{"compound": "Ni2Ga", "space_group": "P63/mmc", "method": "DFT (r2SCAN)", "lightness (L*)": 77, "color coordinate a*": 3, "CIE 1976 b* coordinate": 14, "C*ab": 15}
{"compound": "orthorhombic Ga₂Cu₉Pd₄Ir (041)", "space_group": "#65", "method": "DFT (r2SCAN)", "remark": "on (041), next to Ir", "Ea(CH₄(g) dissociative adsorption, r2SCAN) [eV]": 0.45, "DFT-r2SCAN reaction barrier for CH₄ dissociation from the adsorbed molecular precursor [eV]": 0.53, "transition-state (TS) energy for CH₄ splitting at the r2SCAN level [eV]": 0.45}